r²SCAN gives CuCdSn4O6 (space group Pm, #6) a unit cell volume of 214.2 Å³ and a number of formula units Z of 1.
r²SCAN predicts that Ti5RuSb2 (space group I4/mcm, #140) has a volume of the conventional unit cell of 575.7 Å³ and a number of formula units Z of 4.
r²SCAN gives V3Zn5Al4 (space group I4/mmm) a unit cell volume (Z = 2) of 334.3 Å³.
EAM (force field) predicts that Ti7CoCu8 (space group Pmm2, #25) has a cell volume V of 231.2 Å³ and a number of atoms in the cell of 16.
GGA-PBEsol predicts that SrZnSi (space group P-6m2, #187) has a volume of the conventional unit cell of 69.75 Å³ and a number of formula units Z of 1.
r²SCAN gives SrOsO2N (space group P2/m, #10) a volume of the conventional unit cell of 244.6 Å³ and a number of formula units Z of 4.
DFT-LDA gives AgScO2 (space group R-3m) a volume of the conventional unit cell (hexagonal axes) of 142.5 Å³ and a number of formula units Z of 3.
MS2 predicts that α-P4S3 has a volume of the unit cell (56 atoms) of 1583 Å³.
r2SCAN+rVV10 gives TaGe2 (space group I4/mcm, #140) a cell volume of 213.7 Å³, a number of formula units Z of 4 and a volume per atom of 17.81 Å³.
r²SCAN predicts that ErAu4 (space group I4/m, #87) has a volume of the conventional unit cell of 189.7 Å³, a number of atoms in the cell of 10 and a volume per atom of 18.97 Å³.
r²SCAN predicts that VMo2Tc (space group Fm-3m, #225) has a unit cell volume (16 atoms) of 234.7 Å³.
vdW-DF2 predicts that TiSn3Se8 (space group P2/m, #10) (remark: doubtful: it relaxed to a cell whose proportions differ from the given one's by over 8%) has a unit cell volume (12 atoms) of 343.6 Å³ and a volume per atom of 28.63 Å³.
r²SCAN predicts that Ca5Mg4 (space group C2/m) has a volume of the unit cell (18 atoms) of 591.7 Å³.
r²SCAN predicts that ZnNiO2 (space group Pmmm, #47) has a cell volume V (4 atoms) of 37.45 Å³.
PBE+D3(BJ) predicts that NaHP2O6 (space group R32, #155) has a volume of the conventional unit cell (hexagonal axes, Z = 3) of 220.5 Å³.
r²SCAN gives CsAgPo (space group P4/nmm) a cell volume V (6 atoms) of 231.5 Å³.
r2SCAN+SOC gives beta-ZrSi (space group Cmcm) a unit cell volume of 140.9 Å³ and a number of formula units Z of 4.
r2SCAN+SOC gives InAuAs2 (space group P2/m) a unit-cell volume of 89.22 Å³, a number of formula units Z of 1 and a volume per atom of 22.30 Å³.
SevenNet-l3i5 (machine-learned potential) gives beta-Si3N4 a unit-cell volume (14 atoms) of 148.6 Å³.
MACE-MPA-0 (machine-learned potential) gives HgCd2SeTe2 (space group I-4m2, #119) a unit cell volume (12 atoms) of 414.8 Å³.
r²SCAN gives MgTiN2 (space group Fdd2, #43) a unit cell volume of 313.0 Å³ and a number of formula units Z of 8.
PET-OMat-S (machine-learned potential) gives HfSnO4 (space group P2_1/m, #11) a unit cell volume (Z = 2) of 143.6 Å³.
revPBE gives Cd2Zn3Se2Te3 (space group Cm, #8) a unit cell volume of 604.0 Å³ and a number of formula units Z of 2.
r²SCAN predicts that cubic perovskite KPaO3 has a unit-cell volume (5 atoms) of 82.70 Å³.
WC predicts that Sr2AgO2Br (space group R-3m, #166) has a unit cell volume (hexagonal axes) of 405.7 Å³ and a number of formula units Z of 3.
r²SCAN predicts that ScNi3 (space group P6_3/mmc, #194) has a conventional cell volume (8 atoms) of 100.5 Å³ and a volume per atom of 12.56 Å³.
HSE predicts that TiO2 (space group C2, #5) has a conventional cell volume of 461.3 Å³, a number of atoms in the cell of 24 and a volume per atom of 19.22 Å³.
EAM (force field) predicts that Fe6Co (space group I4/mmm, #139) has a volume of the unit cell (Z = 2) of 162.9 Å³ and a volume per atom of 11.64 Å³.
GGA-PBE predicts that BaSr3Ag8As8 (space group I4/mmm, #139) has a cell volume V of 921.5 Å³ and a number of atoms in the cell of 40.
r²SCAN predicts that Ba2Cu2ThS5 (space group C2/m, #12) has a volume of the conventional unit cell (Z = 2) of 480.2 Å³.
GGA-PBEsol predicts that Pd5PtSn2 (space group I4/mmm, #139) has a conventional cell volume (Z = 2) of 251.9 Å³ and a volume per atom of 15.74 Å³.
DFT-LDA gives Si3C2Sn (space group Cmc2_1, #36) a cell volume V (24 atoms) of 326.9 Å³ and a volume per atom of 13.62 Å³.